Computed values

Task: estimate the r2SCAN result for tetragonal Ti5Fe4Ga [P4/mmm, tetragonal].
Answer: energy above the ground-state hull 26 meV/atom, cohesive energy per atom 4.77 eV/atom, DOS at E_F 0.55 per eV per atom, bare Sommerfeld coefficient 12.9 mJ/(mol K²) and density 6.35 g/cm3

Task: estimate the r2SCAN+U result for CaCu3Mn2Ru2O12 [C2/m].
Answer: energy above the ground-state hull 16 meV/atom, DOS at E_F 0.14 per eV per atom, bare Sommerfeld coefficient 6.8 mJ/(mol K²) and density 6.06 g/cm3

Q: What does r2SCAN give for orthorhombic UPtGe [Pnma, orthorhombic]?
A: The energy above the ground-state hull is 0.0 meV/atom, the cohesive energy per atom is 5.87 eV/atom, the DOS at E_F is 0.56 per eV per atom, the bare Sommerfeld coefficient is 3.99 mJ/(mol K²), the density is 13.94 g/cm3 and the formation energy with SOC is -0.859 eV/atom.

Task: estimate the r2SCAN result for orthorhombic Zr4PtGa3 [Pmm2, orthorhombic].
Answer: energy above the ground-state hull 47 meV/atom, cohesive energy per atom 5.42 eV/atom, DOS at E_F 0.60 per eV per atom, bare Sommerfeld coefficient 11.20 mJ/(mol K²), density 8.26 g/cm3 and formation energy with SOC -0.801 eV/atom

Task: estimate the r2SCAN result for rhombohedral Co3Ni [R-3m, rhombohedral].
Answer: energy above the ground-state hull 36 meV/atom, cohesive energy per atom 4.69 eV/atom, DOS at E_F 0.81 per eV per atom, bare Sommerfeld coefficient 7.60 mJ/(mol K²) and density 9.15 g/cm3

Q: What does r2SCAN give for monoclinic Sc3RhSi3 [C2/m, monoclinic]?
A: The energy above the ground-state hull is 18 meV/atom, the cohesive energy per atom is 5.50 eV/atom, the DOS at E_F is 0.48 per eV per atom, the bare Sommerfeld coefficient is 7.84 mJ/(mol K²) and the density is 4.40 g/cm3.

Q: What does r2SCAN give for hexagonal Sc3Ru3Sn2Si [P-62m, hexagonal]?
A: The energy above the ground-state hull is 0.0 meV/atom, the cohesive energy per atom is 5.45 eV/atom, the DOS at E_F is 0.28 per eV per atom, the bare Sommerfeld coefficient is 6.03 mJ/(mol K²), the density is 7.42 g/cm3 and the formation energy with SOC is -0.760 eV/atom.

Q: What does r2SCAN+rVV10 give for monoclinic ordered Ba0.5Ca0.5Sb2 [Pm, monoclinic]?
A: The energy above the ground-state hull is 20 meV/atom, the cohesive energy per atom is 3.41 eV/atom, the DOS at E_F is 0.05 per eV per atom, the bare Sommerfeld coefficient is 0.39 mJ/(mol K²), the density is 5.72 g/cm3 and the formation energy with SOC is -0.808 eV/atom.

Task: estimate the r2SCAN result for Ba2La3Si7 [P-62m].
Answer: energy above the ground-state hull 14 meV/atom, cohesive energy per atom 4.71 eV/atom, DOS at E_F 0.52 per eV per atom, bare Sommerfeld coefficient 14.6 mJ/(mol K²) and density 4.72 g/cm3

Q: What does r2SCAN+rVV10 give for tetragonal HgSnPo [P4/nmm, tetragonal]?
A: The energy above the ground-state hull is 40 meV/atom, the cohesive energy per atom is 2.28 eV/atom, the DOS at E_F is 0.10 per eV per atom, the bare Sommerfeld coefficient is 0.69 mJ/(mol K²), the density is 9.38 g/cm3 and the formation energy with SOC is 0.002 eV/atom.

Q: What does r2SCAN give for orthorhombic Ti4Mo3Cu [Pmmm, orthorhombic]?
A: The energy above the ground-state hull is 58 meV/atom, the cohesive energy per atom is 5.01 eV/atom, the DOS at E_F is 0.99 per eV per atom, the bare Sommerfeld coefficient is 18.64 mJ/(mol K²) and the density is 7.34 g/cm3.

Task: estimate the r2SCAN result for hexagonal ordered Sr0.5Ca0.5Au2 [P6/mmm, hexagonal].
Answer: energy above the ground-state hull 5 meV/atom, cohesive energy per atom 3.70 eV/atom, DOS at E_F 0.29 per eV per atom, bare Sommerfeld coefficient 2.07 mJ/(mol K²), density 10.55 g/cm3 and formation energy with SOC -0.766 eV/atom

Q: What does r2SCAN give for tetragonal Sr2Pb2Cu2RuO8Cl [P4/mmm, tetragonal]?
A: The energy above the ground-state hull is 20 meV/atom, the cohesive energy per atom is 4.60 eV/atom, the DOS at E_F is 0.016 per eV per atom, the bare Sommerfeld coefficient is 0.6 mJ/(mol K²), the density is 7.08 g/cm3 and the formation energy with SOC is -1.606 eV/atom.

Q: What does r2SCAN give for tetragonal YHf2Co2 [I4/mmm, tetragonal]?
A: The energy above the ground-state hull is 192 meV/atom, the cohesive energy per atom is 5.40 eV/atom, the DOS at E_F is 0.58 per eV per atom, the bare Sommerfeld coefficient is 6.80 mJ/(mol K²), the density is 9.84 g/cm3 and the formation energy with SOC is -0.146 eV/atom.

Task: estimate the r2SCAN result for cubic GdRh3C [Pm-3m, cubic].
Answer: energy above the ground-state hull 7 meV/atom, cohesive energy per atom 6.09 eV/atom, DOS at E_F 0.11 per eV per atom, bare Sommerfeld coefficient 1.25 mJ/(mol K²) and density 10.98 g/cm3

Task: estimate the r2SCAN result for tetragonal Ca2Ir3PtGa4 [P-4m2, tetragonal].
Answer: energy above the ground-state hull 3 meV/atom, cohesive energy per atom 5.00 eV/atom, DOS at E_F 0.35 per eV per atom, bare Sommerfeld coefficient 8.3 mJ/(mol K²), density 10.32 g/cm3 and formation energy with SOC -0.716 eV/atom

Task: estimate the r2SCAN result for rhombohedral BaRhZnIn [R3m, rhombohedral].
Answer: energy above the ground-state hull 88 meV/atom, cohesive energy per atom 3.26 eV/atom, DOS at E_F 0.83 per eV per atom, bare Sommerfeld coefficient 7.84 mJ/(mol K²) and density 6.66 g/cm3

Q: What does r2SCAN+rVV10 give for rhombohedral Cs4AgSb2Cl12 [R-3m, rhombohedral]?
A: The energy above the ground-state hull is 0.0 meV/atom, the cohesive energy per atom is 3.11 eV/atom, the DOS at E_F is 0.24 per eV per atom, the bare Sommerfeld coefficient is 10.6 mJ/(mol K²), the density is 3.78 g/cm3 and the formation energy with SOC is -1.648 eV/atom.

Task: estimate the r2SCAN result for monoclinic TlNiMnSe3 [P21/m, monoclinic].
Answer: energy above the ground-state hull 65 meV/atom, cohesive energy per atom 3.45 eV/atom, DOS at E_F 0.44 per eV per atom, bare Sommerfeld coefficient 6.30 mJ/(mol K²), density 6.59 g/cm3 and formation energy with SOC -0.503 eV/atom

Task: estimate the r2SCAN result for cubic Ba2PdAmO6 [Fm-3m, cubic].
Answer: energy above the ground-state hull 3 meV/atom, cohesive energy per atom 5.12 eV/atom, DOS at E_F 0.29 per eV per atom, bare Sommerfeld coefficient 6.8 mJ/(mol K²), density 8.17 g/cm3 and formation energy with SOC -2.425 eV/atom

Q: What does r2SCAN give for cubic YMgRhCu [F-43m, cubic]?
A: The energy above the ground-state hull is 111 meV/atom, the cohesive energy per atom is 4.20 eV/atom, the DOS at E_F is 0.64 per eV per atom, the bare Sommerfeld coefficient is 6.04 mJ/(mol K²) and the density is 6.48 g/cm3.

Task: estimate the r2SCAN result for TaPdAl2 [P4/mmm].
Answer: energy above the ground-state hull 66 meV/atom, cohesive energy per atom 5.41 eV/atom, DOS at E_F 0.37 per eV per atom, bare Sommerfeld coefficient 3.44 mJ/(mol K²), density 9.24 g/cm3 and formation energy with SOC -0.596 eV/atom

Task: estimate the r2SCAN result for HfRhPdZn [I-4m2].
Answer: energy above the ground-state hull 12 meV/atom, cohesive energy per atom 5.13 eV/atom, DOS at E_F 0.29 per eV per atom, bare Sommerfeld coefficient 2.72 mJ/(mol K²), density 12.17 g/cm3 and formation energy with SOC -0.789 eV/atom

Q: What does r2SCAN give for orthorhombic Pd2Au [Immm, orthorhombic]?
A: The energy above the ground-state hull is 13 meV/atom, the cohesive energy per atom is 3.94 eV/atom, the DOS at E_F is 1.10 per eV per atom, the bare Sommerfeld coefficient is 7.80 mJ/(mol K²), the density is 14.38 g/cm3 and the formation energy with SOC is -0.073 eV/atom.